Simulation summary

ScCu4In [F-43m] by r2SCAN + spin-orbit coupling (remark: The undoped crystal's own electrons and holes change the coefficient by 10 μV/K or more up to 10²¹ per cm³ at 300 K, up to 10²¹ at 600 K and up to 10²¹ at 900 K, and the second set's often at heavier doping and lower temperature too. Those values hang on the overlap, and on giving electrons and holes the same relaxation time. r2SCAN can close a real gap. HSE06 gives these bands no gap) => intrinsic thermopower at 300 K with a scattering rate proportional to the density of states -82 μV/K, intrinsic thermopower at 600 K with a scattering rate proportional to the density of states -75 μV/K, intrinsic thermopower at 900 K with a scattering rate proportional to the density of states -52 μV/K